First-principles data

r2SCAN meta-GGA run on rhenium gallium silicide ReGaSi (#153) finished: unit cell volume (Z = 3) = 122.1 Å³
r2SCAN meta-GGA run on gold tin antimonide AuSn8Sb (#21) finished: unit cell volume = 551.2 Å³, number of formula units Z = 2, volume per atom = 27.56 Å³
PET-OMat-S (machine-learned potential) run on indium gold bismuth antimonide InAu2BiSb2 (#160) finished: unit cell volume (hexagonal axes, Z = 3) = 490.5 Å³
r2SCAN meta-GGA run on Ga3Al3N4As2 (Pmm2) finished: unit cell volume = 169.7 Å³, number of formula units Z = 1
r2SCAN meta-GGA run on Sr4TaN4 (P-1) finished: unit cell volume = 358.6 Å³, number of atoms in the cell = 18
HSE06 hybrid DFT run on Mg2AgGaTe3Se (#9) finished: unit cell volume (Z = 4) = 978.6 Å³
DFT-LDA run on Sn3Si (P-4m2) finished: unit cell volume = 121.2 Å³, number of formula units Z = 1
r2SCAN meta-GGA run on strontium nickel palladium arsenide SrNiPdAs2 (#139) finished: unit cell volume = 367.2 Å³, number of atoms in the cell = 20, volume per atom = 18.36 Å³